With DFT (r2SCAN), we obtain for GaGe₂SrZn (I-4m2) a bulk modulus of 58 GPa.
With r²SCAN with HSE06 band edges, we obtain for Cu vacancy in BiCuOSe (P4/nmm) (in the growth that favours it most) a formation energy with Fermi level at valence band top (charge 0) of 0.54 eV and a formation energy with Fermi level at valence band top (charge -1) of 0.54 eV.
With r²SCAN+rVV10, we obtain for Gd3BiO4Br4 (Amm2) a layer spacing in the crystal of 8.10 Å and a shortest contact between layers of 3.72 Å.
With r²SCAN+rVV10, we obtain for ScPS4 (P21/c) an electron mass (along b) of 1.6 m_e, an electron mass (at 3° from c) of 1.7 m_e and an electron mass (at 3° from the normal to the bc plane) of 9.5 m_e.
Calculations on Pb₄PtS₄Se (R-3m) with DFT (r2SCAN) (remark: doubtful) yield a density of states within about 0.2 eV of the Fermi level of 0.412 states/eV per atom.
Calculations on F₅OV₂ (P1) (at 600 K) with r²SCAN+U yield a lattice thermal conductivity of 3.4 W/(m K), an isotopically pure lattice thermal conductivity of 3.4 W/(m K), a lattice thermal conductivity in 100 nm grains of 3.1 W/(m K), a lattice thermal diffusivity of 1.1 mm²/s, an isochoric heat capacity of 3.11 MJ/(m³ K) and a heat capacity weighted anharmonic linewidth percent of frequency of 5.1.
Calculations on CoIr₄Ru₄ (I4/mmm) with DFT (r2SCAN) yield a mean spins with what they induce (Co) of 1.21 μB.
Calculations on AlGaLa₂ (Amm2) with DFT (r2SCAN) yield a states at the Fermi level per eV per atom of its element (La 5d) of 0.85, a states at the Fermi level per eV per atom of its element (La 4f) of 0.059, a states at the Fermi level per eV per atom of its element (Ga 4s) of 0.014, a states at the Fermi level per eV per atom of its element (Ga 4p) of 0.42 and a states at the Fermi level per eV per atom of its element (Al 3p) of 0.35.